{"compound": "GaBr2F", "space_group": "Pnna", "method": "r2SCAN+rVV10 shifted to the HSE06 gap", "refractive index at long wavelengths": 1.70, "electronic permittivity": 2.88, "refractive index at 589 nm": 1.73, "birefringence at long wavelengths": 0.132, "birefringence at 589 nm": 0.145, "Abbe number": 33}